First-principles data

Na2Hg3S4 (Pbca) by r2SCAN shifted to the HSE06 gap -> a-axis refractive index at 589 nm 2.82, refractive index nb at 589 nm 2.68, nc(589 nm) 2.51
LaScO2Te (#63) by r2SCAN shifted to the HSE06 gap -> a-axis refractive index at 589 nm 3.00, refractive index nb at 589 nm 2.61, nc(589 nm) 2.99
C16H14Cl3N3O (#2) by r2SCAN+rVV10 shifted to the HSE06 gap -> index of refraction at 589 nm for light polarized 27° from the c-axis 1.56, refractive index at 589 nm for light polarized at 19° to a 2.05, refractive index at 589 nm for light polarized at 22° to b 2.60
Lu4MnS7 (#8) by r2SCAN shifted to the HSE06 gap -> n (λ = 589 nm, E nearly ⊥ ab) 2.65, refractive index at 589 nm for light polarized at 6° to a 2.72, refractive index at 589 nm for light polarized at 4° to b 2.75